Computed values

- Na2VO(P2O7) (P21/c, No. 14), (010) surface plane, top layer O, then Na: r2SCAN+U direction-averaged surface stress (tensile positive) 0.7 N/m